Calculated properties

compound	space group	functional	result
SI2O6	C2/c	r²SCAN+rVV10	calculated dE_g^dir/d ln V -0.55 eV; modulus of hydrostatic compression 26.6 GPa
VNbO4	P21/c	r²SCAN+U	calculated dE_g^dir/d ln V 3.80 eV; fractional change in magnetic moment per fractional change in volume 0.11; modulus of hydrostatic compression 193 GPa
C13H14CdCl2N2	P2/c	r²SCAN+rVV10	calculated dE_g^dir/d ln V 2.35 eV; modulus of hydrostatic compression 16.9 GPa
ScPdCaO4	C2/c	r²SCAN	calculated dE_g^dir/d ln V 0.25 eV; fractional change in magnetic moment per fractional change in volume 0.64; modulus of hydrostatic compression 112 GPa